{"compound": "monoclinic Bi1 Cl5 Hg4 Se2", "space_group": "P2_1/c", "method": "r2SCAN+rVV10", "mean Bader charge (Bi) [e]": 1.76, "mean Bader charge (Hg) [e]": 0.47, "mean Bader charge (Se) [e]": -0.21, "mean Bader charge (Cl) [e]": -0.65}
{"compound": "Sc4Co3Ni", "space_group": "P4/mmm", "method": "DFT-r2SCAN", "mean Bader charge (Sc) [e]": 1.44, "mean Bader charge (Co) [e]": -1.42, "mean Bader charge (Ni) [e]": -1.52}